{"compound": "Ba3Ga2O6", "space_group": "I4/mmm", "method": "HSE06", "unit cell volume (Z = 2) [Å³]": 338.1}
{"compound": "cubic Ga₂MgSr", "space_group": "Fm-3m, No. 225", "method": "HSE06", "unit cell volume [Å³]": 380.0, "number of formula units Z": 4, "volume per atom [Å³]": 23.75}
{"compound": "Ca2LuSbO6", "space_group": "R-3", "method": "MACE-MPA-0 (machine-learned potential)", "unit cell volume (hexagonal axes, Z = 3) [Å³]": 399.1}
{"compound": "PbB2GeO6", "space_group": "R-3", "method": "optB88-vdW", "unit cell volume (hexagonal axes) [Å³]": 336.9, "number of formula units Z": 3}
{"compound": "monoclinic SnZn₂As₃", "space_group": "Cc, No. 9", "method": "r2SCAN", "unit cell volume [Å³]": 578.6, "number of formula units Z": 4}
{"compound": "cubic GaIn₄CuS₈", "space_group": "F-43m, No. 216", "method": "PET-OMAD-S (machine-learned potential)", "unit cell volume (Z = 4) [Å³]": 1168}
{"compound": "rhombohedral In₂Ga₃PAs₄", "space_group": "R3m, No. 160", "method": "PBE", "unit cell volume (hexagonal axes) [Å³]": 764.3, "number of formula units Z": 3, "volume per atom [Å³]": 25.48}
{"compound": "monoclinic C₂₈H₂₂O₂S₄", "space_group": "P2₁/c, No. 14", "method": "r²SCAN+D3(BJ)", "unit cell volume [Å³]": 1181, "number of formula units Z": 2}
{"compound": "monoclinic SnSi₃O₈", "space_group": "C2/m, No. 12", "method": "PBEsol", "unit cell volume [Å³]": 212.3, "number of formula units Z": 2, "volume per atom [Å³]": 8.846}
{"compound": "tetragonal Ag₆CaGe₂", "space_group": "P4/mmm, No. 123", "method": "r²SCAN-L", "unit cell volume (9 atoms) [Å³]": 175.0}
{"compound": "trigonal In₄P₂AsSb", "space_group": "P3m1, No. 156", "method": "r2SCAN", "unit cell volume [Å³]": 229.5, "number of formula units Z": 1}
{"compound": "B2 OsTi", "space_group": "Pm-3m, No. 221", "method": "MACE-MPA-0 (a learned potential that was trained on PBE), at its own relaxed structure and not DFT's", "unit cell volume [Å³]": 29.52, "number of formula units Z": 1}
{"compound": "tetragonal ThGeO₄", "space_group": "I4₁/a, No. 88", "method": "MACE-MPA-0+D3(BJ) (machine-learned potential)", "unit cell volume [Å³]": 305.3, "number of formula units Z": 4, "volume per atom [Å³]": 12.72}
{"compound": "monoclinic PoCl", "space_group": "C2/m, No. 12", "method": "rVV10", "unit cell volume (16 atoms) [Å³]": 498.7}
{"compound": "trigonal Zn₅BeS₃Te₃", "space_group": "P3m1, No. 156", "method": "PBEsol", "unit cell volume (12 atoms) [Å³]": 269.7}
{"compound": "hexagonal RuTaNbC", "space_group": "P-6m2, No. 187", "method": "r²SCAN+SOC", "unit cell volume [Å³]": 110.2, "number of formula units Z": 2}
{"compound": "hexagonal SnC", "space_group": "P6₃/mmc, No. 194", "method": "SCAN", "unit cell volume (4 atoms) [Å³]": 62.85}
{"compound": "B1 InAs", "method": "PET-OMAD-S (machine-learned potential)", "unit cell volume (Z = 4) [Å³]": 180.9}
{"compound": "PdTe2", "space_group": "R-3m", "method": "r2SCAN", "unit cell volume (hexagonal axes, Z = 3) [Å³]": 247.9, "volume per atom [Å³]": 27.54}
{"compound": "monoclinic PtSr₂Ge", "space_group": "P2₁/m, No. 11", "method": "r2SCAN", "unit cell volume (Z = 2) [Å³]": 228.1}
{"compound": "tetragonal AlAuSiSe₄", "space_group": "I-4, No. 82", "method": "r2SCAN", "unit cell volume [Å³]": 339.5, "number of formula units Z": 2}
{"compound": "cubic Rh₆Mn₂B", "space_group": "Fm-3m, No. 225", "method": "r2SCAN", "unit cell volume [Å³]": 481.7, "number of atoms in the cell": 36}
{"compound": "monoclinic NbInO₄", "space_group": "C2/c, No. 15", "method": "PBEsol", "unit cell volume (Z = 4) [Å³]": 277.5, "volume per atom [Å³]": 11.56}
{"compound": "monoclinic Au₂Ag₃Pd₅Mg₂", "space_group": "Cm, No. 8", "method": "PBEsol", "unit cell volume (Z = 2) [Å³]": 376.3, "volume per atom [Å³]": 15.68}